Calculated properties

Sr5P8 (C2/m), Ge on P's site, site 4i at 0.45 0 0.34, in the growth that favours it most | r2SCAN+rVV10 with HSE06 band edges (remark: further charges may be stable) | formation energy with Fermi level in mid gap 0.01 eV
Be(NH<sub>3</sub>)<sub>2</sub>F<sub>2</sub> (#14) | r2SCAN+rVV10 | elastic constant (C11) 51.9 GPa | elastic constant (C12) 12.1 GPa | elastic constant (C13) 19.9 GPa | elastic constant (C22) 32.6 GPa | elastic constant (C23) 14.3 GPa | elastic constant (C33) 75.3 GPa
SrAg<sub>2</sub>Al<sub>3</sub> (#191), in the SrPd<sub>2</sub>Al<sub>3</sub> lattice | r²SCAN | lowest optical phonon at the zone centre (negative if imaginary) 112.5 cm⁻¹
W<sub>35</sub>C<sub>37</sub> (#187), (21-30) face | r²SCAN | surface energy 3.91 J/m2
elpasolite Cs<sub>2</sub>NaPuCl<sub>6</sub> | r2SCAN+U | energy above hull 0.0 meV/atom | density 3.82 g/cm³
Hf<sub>2</sub>Zr<sub>2</sub>AuC<sub>3</sub> (#194) | r2SCAN, from the optical spectrum | plasma energy of the free electrons 3.49 eV
CoNiCu<sub>3</sub>Al<sub>5</sub> (#99) | MACE-MPA-0 (machine-learned potential) | elastic constant C44 88.64 GPa | Poisson's ratio (Hill average) 0.336 | longitudinal speed of sound in a polycrystal 6.077 km/s | transverse speed of sound in a polycrystal 3.024 km/s | elastic Debye temperature 435.1 K
La<sub>3</sub>Pt<sub>2</sub>Sn<sub>3</sub> (#63) | r²SCAN | energy of formation -1.09 eV/atom
YNbSi (#129) | SCAN+rVV10 (remark: doubtful: it includes the strain energy of another functional's geometry) | energy of formation -0.69 eV/atom
Ba2AuTaO6 (P21/m) | G0W0 with the Bethe-Salpeter equation (from r2SCAN) | calculated optical gap by G0W0 and the Bethe-Salpeter equation 1.56 eV | energy of the lowest direct exciton by G0W0 and the Bethe-Salpeter equation 1.56 eV | calculated binding energy of the exciton that the optical gap counts 0.46 eV
WSi (#129), -1% uniaxial deformation along [100] | PET-OMAD-S (machine-learned potential) | lowest optical phonon at the zone centre (negative if imaginary) 162.5 cm⁻¹
RbSb (P21/c) | r2SCAN+rVV10 | shear modulus 6.6 GPa | Young's modulus 17.5 GPa | Poisson ratio 0.32 | density 4.16 g/cm³ | hydrostatic bulk modulus 16.2 GPa | universal anisotropy index 1.7; vs measured: RbSb (P212121): density 4.08 g/cm³ (X-ray)
CaMg15 (P-6m2) | r²SCAN | volume 23.7 Å³/atom
Ir1.476Rh0.524P (Fm-3m), random alloy | r²SCAN | volume 14.2 Å³/atom
Li2Sn(OH)6 (P21/c) | r²SCAN | energy above hull 0.0 meV/atom | cohesive energy 3.98 eV/atom | density 3.07 g/cm³ | formation energy with spin-orbit coupling -1.478 eV/atom
MoCu2Al (Cmmm) | r²SCAN | volume 13.1 Å³/atom